Q: What does r²SCAN give for LaPtAl2Si (I4mm)?
A: The density of states at the Fermi energy including spin-orbit interaction is 0.26 per eV per atom and the cohesive energy with SOC is 5.20 eV/atom.

Q: What does r2SCAN+rVV10 give for La3Y2Bi3 intermetallic (No. 193)?
A: The density of states at the Fermi energy including spin-orbit interaction is 0.71 per eV per atom.

Q: What does r²SCAN give for the potassium thallium fluoride KTl4F12 (No. 204)?
A: The density of states at the Fermi energy including spin-orbit interaction is 0.07 per eV per atom.

Q: What does r²SCAN give for the lanthanum nickel copper antimonide La2Ni3CuSb4 (No. 115)?
A: The density of states at the Fermi energy including spin-orbit interaction is 0.32 per eV per atom.

Q: What does r²SCAN give for NiRhIrPd intermetallic (No. 99)?
A: The density of states at the Fermi energy including spin-orbit interaction is 1.05 per eV per atom.

Task: estimate the r²SCAN result for Pt3AuBe2 intermetallic (No. 123).
Answer: density of states at the Fermi energy including spin-orbit interaction 0.25 per eV per atom

Task: estimate the r2SCAN+rVV10 result for the barium gold arsenide Ba3Au4As4 (No. 12).
Answer: density of states at the Fermi energy including spin-orbit interaction 0.16 per eV per atom

Q: What does r²SCAN give for TiTaFe4 intermetallic (No. 216)?
A: The density of states at the Fermi energy including spin-orbit interaction is 0.69 per eV per atom and the cohesive energy with SOC is 5.24 eV/atom.

Q: What does r2SCAN+rVV10 give for NpCePO (No. 36)?
A: The density of states at the Fermi energy including spin-orbit interaction is 0.90 per eV per atom.

Q: What does r²SCAN give for the iridium gallium germanide IrGaGe2 (No. 63)?
A: The density of states at the Fermi energy including spin-orbit interaction is 0.19 per eV per atom.

Task: estimate the r²SCAN result for MgPd5Au6 intermetallic (No. 65).
Answer: density of states at the Fermi energy including spin-orbit interaction 0.37 per eV per atom

Q: What does r²SCAN give for full-Heusler SnHfCo2?
A: The density of states at the Fermi energy including spin-orbit interaction is 0.18 per eV per atom.

Task: estimate the r²SCAN result for Hf5ZrZn4 intermetallic (No. 123).
Answer: density of states at the Fermi energy including spin-orbit interaction 0.49 per eV per atom and cohesive energy with SOC 4.34 eV/atom

Task: estimate the r²SCAN result for the magnesium platinum arsenide MgPt5As (No. 123).
Answer: density of states at the Fermi energy including spin-orbit interaction 0.41 per eV per atom

Task: estimate the r²SCAN result for Nb4AuC3 (P63/mmc).
Answer: density of states at the Fermi energy including spin-orbit interaction 0.49 per eV per atom

Q: What does r²SCAN give for TaFe4Cu intermetallic (No. 216)?
A: The density of states at the Fermi energy including spin-orbit interaction is 1.12 per eV per atom and the cohesive energy with SOC is 4.89 eV/atom.

Task: estimate the r²SCAN result for the lithium tantalum oxide Li3Ta12O31 (No. 6).
Answer: density of states at the Fermi energy including spin-orbit interaction 0.009 per eV per atom and cohesive energy with SOC 6.95 eV/atom

Q: What does r2SCAN+rVV10 give for the lithium thallium indium chloride LiTlInCl6 (No. 149)?
A: The density of states at the Fermi energy including spin-orbit interaction is 0.06 per eV per atom.

Q: What does r²SCAN give for the platinum copper boride Pt4Cu3B3 (No. 220)?
A: The density of states at the Fermi energy including spin-orbit interaction is 0.47 per eV per atom and the cohesive energy with SOC is 5.27 eV/atom.

Task: estimate the r²SCAN result for Au2ZnGa8 intermetallic (No. 12).
Answer: density of states at the Fermi energy including spin-orbit interaction 0.30 per eV per atom

Q: What does r2SCAN+rVV10 give for GeSb4Te6S (P-3m1)?
A: The density of states at the Fermi energy including spin-orbit interaction is 0.002 per eV per atom.

Task: estimate the r²SCAN result for Ba3Au4In4 intermetallic (No. 71).
Answer: density of states at the Fermi energy including spin-orbit interaction 0.63 per eV per atom

Task: estimate the r²SCAN result for MgAu2Zn2 intermetallic (No. 139).
Answer: density of states at the Fermi energy including spin-orbit interaction 0.29 per eV per atom

Q: What does r²SCAN give for Mg4Pd5Au intermetallic (No. 123)?
A: The density of states at the Fermi energy including spin-orbit interaction is 0.29 per eV per atom.